Calculated properties

According to r2SCAN, LaCu₆Al₅ (space group Fddd) has an ε_1 at 633 nm of -3.1 and an ε_2 at 633 nm of 29.

According to r2SCAN+SOC, electron carriers in magnesium molybdate (MgMoO₄) (space group C2/c) has a maximum power factor per unit relaxation time (PF/τ) at 300 K of 6.7 ×10¹⁰ W/(m K² s), a maximum power factor per unit relaxation time (PF/τ) at 600 K of 15 ×10¹⁰ W/(m K² s) and a maximum power factor per unit relaxation time (PF/τ) at 900 K of 19 ×10¹⁰ W/(m K² s).

According to r2SCAN with HSE06 band edges, Fe on Ca's site in CaB4S7 (space group Pmn21) (in the growth that favours it most) has a defect formation enthalpy with the Fermi energy at midgap of 1.12 eV.

According to r2SCAN+rVV10 with HSE06 band edges, O-site F in C₁₀H₁₂CdN₄O₄ (space group P-1) (Wyckoff position 2i (0.13, 0.29, 0.89), chemical potentials set by the decomposition products) has a formation energy at the VBM for charge state +1 of -0.04 eV, a formation energy at the VBM for charge state 0 of 3.05 eV and a formation energy at the VBM for charge state -1 of 6.23 eV.

At the r2SCAN level, In₂SnO₅ (space group Cmcm) shows an electronic contribution to the dielectric constant of 3.89, an ionic dielectric constant of 6.44, a refractive index (RI) of 1.97, a double refraction of 0.054, a reflectivity below the band gap of 0.107 and an electronic contribution to the polarizability of 13.3 Å³ per formula unit.

At the r2SCAN+rVV10 level, Ga₂Te₂S (space group Cc) shows a splitting of the top two valence bands of 0.01 eV.

According to LDA, TiPtSTe3 (space group Pm) has an electronic DOS in a window of about ±0.2 eV centered on the Fermi energy of 0.216 states/eV per atom.

According to HSE06, zinc-blende cadmium(II) selenide has a theoretical VBM–CBM gap of 1.5 eV. Measurements on CdSe (F-43m) find a band gap of 1.7 eV (sphalerite, 300 K, direct).

At the r2SCAN+rVV10 level, rubidium tetrachloropalladate(II) (Rb₂PdCl₄) (space group P4/mmm) shows a ΔE_hull of 0.0 meV/atom, an atomisation energy per atom of 3.29 eV/atom and a crystal density of 3.17 g/cm3.

At the r2SCAN level, AuNpN (space group P4/nmm) shows a μ_0M_s of 0.64 T and a spin polarization ratio at the Fermi level of 89 %.

At the r2SCAN level, a (0 1 1)-oriented cementite-type triiron boride surface shows an E_surf of 2.6 J m⁻².

According to HSE06, a Cd antisite on the Ga site in wurtz-stannite AgCd₂GaS₄ has a (0/1−) defect level above the top of the valence band of 0.39 eV and a (0/1−) defect level below the bottom of the conduction band of 1.83 eV.

According to r2SCAN+rVV10, rhombohedral molybdenum disulfide (0001) covered by orthorhombic Fe₃Al₂Si₄ (001) has a minimum distance across the interface d_min of 2.13 angstrom and an interface dipole potential of -0.85 eV.

At the r2SCAN level, Sr₂MnN₃ (space group Cmce) (600 K) shows a phonon frequency below which 50% of the heat is carried of 61 cm⁻¹ and a phonon frequency below which 90% of the heat is carried of 409 cm⁻¹.

According to r2SCAN, Ca4Pd (space group I41/amd) (remark: metallic, and in good metals electrons carry most of the heat) has a K/μ of 1.86, a speed of sound (longitudinal) of 4.16 km s⁻¹, a shear sound velocity of 2.33 km s⁻¹, an average sound velocity of 2.60 km s⁻¹, a Debye temp. of 235 K and a minimum phonon thermal conductivity of 0.46 W/m-K.

According to r2SCAN+rVV10, C13H10O3 (space group P-1) has a ΔE_hull of 202 meV/atom, an atomisation energy per atom of 5.30 eV/atom and a crystal density of 1.51 g/cm3.

According to rev-vdW-DF2, rhombohedral K₂Sn₂O₃ has a net magnetization of 0.0 μ_B/atom.

At the r2SCAN level, MgAg₂SnSe₄ (space group P-42m) (+3% [001] uniaxial strain, lateral dimensions fixed) shows a theoretical VBM–CBM gap of 0.4 eV.

At the r2SCAN level, Ta₅W (space group P4/mmm) shows an ε_1 at 633 nm of -0.74 and an ε_2 at 633 nm of 12.

According to r2SCAN+rVV10, PbCu₂CdTe₃Se (space group Cm) has a bulk modulus of 51 GPa.

At the r2SCAN+rVV10 shifted to the HSE06 gap level, Li₂CaBr₄ (space group C2/m) shows a refractive index extrapolated to infinite wavelength of 1.73, an electronic contribution to the dielectric constant of 2.99, an index of refraction at 589 nm of 1.76, a Δn (long-wavelength limit) of 0.017, a refractive-index anisotropy at 589 nm of 0.019 and a V_d of 36.

At the rigid-ion Morse (force field) level, SnGeO₄ (space group I4₁md) shows a V/N of 11 A^3/atom.

According to r2SCAN, the (20-21) surface of HfN (space group P63/mmc) has an E_surf of 2.2 J m⁻².

At the HSE06 level, orthorhombic calcium dibromide shows a theoretical VBM–CBM gap of 5.9 eV.